r2SCAN+rVV10 gives a dilute Ge impurity in rhombohedral graphite (C) in R-3m (remark: it replaces C) a solution energy referenced to the solute's elemental chemical potential of 5.71 eV, an E_sol at the solubility limit of 5.71 eV, a misfit volume ΔV of 10.3 Å³ per solute atom and a strongest solute–vacancy binding energy among neighboring sites of 7.49 eV.